First-principles data

[r²SCAN+rVV10] Hg3BeTe4 in P-43m, No. 215: G = 17 GPa, modulus of elasticity = 46 GPa
[r²SCAN] SrMgIr2Si in P4/nmm, No. 129, 193Ir Mössbauer effect: mean isomer shift δ with respect to metallic iridium = 0.88 mm/s
[SOGGA] CuZnTe2 in P3m1: R at 589 nm = 10.27 %, index of refraction at 589 nm = 1.873, extinction coefficient k at 589 nm = 0.309, index of refraction at 193 nm = 1.438, extinction coefficient k at 193 nm = 2.240
[r²SCAN] VIr3 on top of β-Ga2O3(100): interfacial energy = 2.74 J m-2
[r²SCAN+rVV10] Sb0.4Se0.47S0.13 glass (remark: a learned potential made the glass): ion-clamped dielectric constant = 10.5, ε(0) = 36.3
[r²SCAN with HSE06 band edges] Mg2SeS in R-3m, No. 166, point defect F_S: (1+/0) defect level above the top of the valence band = 2.84 eV, (1+/0) defect level below the bottom of the conduction band = 0.05 eV
[r²SCAN] MgAg5Zn4 in P4/mmm, No. 123: density of states at the Fermi level = 0.23 per eV per atom
[r²SCAN] K2Se2O7 in C2/c, No. 15: effective mass of electrons = 0.78 mₑ
[r²SCAN+rVV10] SnSbAs in Imm2, No. 44: ε_2 at 0.5 eV excluding the intraband (Drude) term = 80, ε_2 at 0.75 eV excluding the intraband (Drude) term = 28, ε_2 at 1 eV excluding the intraband (Drude) term = 19, ε_2 at 1.25 eV excluding the intraband (Drude) term = 27, ε_2 at 1.5 eV excluding the intraband (Drude) term = 38, ε_2 at 2 eV excluding the intraband (Drude) term = 28
[HSE06] Y2MoO6 in C2/c, No. 15: optical permittivity ε_opt = 4.10, refractive index = 2.02, birefringence = 0.070, optical reflectivity at photon energies below E_g = 0.115, α_e = 13.9 Å³ per formula unit
[r²SCAN] Ca4Ag2Ge in R-3m: volume per atom = 28 A^3/atom
[r²SCAN+U shifted to the HSE06 gap] La2ZnCrO6 in P-1, No. 2: n(0) = 2.25, optical permittivity ε_opt = 5.06, index of refraction at 589 nm = 2.35, static electronic birefringence = 0.155, birefringence at a wavelength of 589 nm = 0.226, direct absorption onset at α = 1 μm⁻¹ = 2.55 eV
[HSE06] antipolar orthorhombic HfO2, point defect Ni_Hf: (4+/1+) defect level above the top of the valence band = 0.75 eV, (4+/1+) defect level below the bottom of the conduction band = 5.22 eV, (1-/2-) defect level above the top of the valence band = 1.31 eV, (1-/2-) defect level below the bottom of the conduction band = 4.66 eV, (2-/3-) defect level above the top of the valence band = 5.39 eV, (2-/3-) defect level below the bottom of the conduction band = 0.57 eV
[r²SCAN] La2MgTiO6 in P21/c, (10-1) surface, ending in O over O and O: surface energy per unit area = 1.3 J m-2
[MS2] WIrTiAl in F-43m, No. 216, lattice fixed to that of NbIrTiAl: calculated band gap E_g = 0.0 eV
[PBEsol] Zr2P2O in C2/m, No. 12, biaxially strained by -2% in the (100) plane: near-Fermi-level density of states (DOS, window half-width ≈ 0.2 eV) = 0.178 states/eV per atom, elastic strain energy = 11.04 meV/atom, mean in-plane stress σ_∥ (positive = tensile) = -5.035 GPa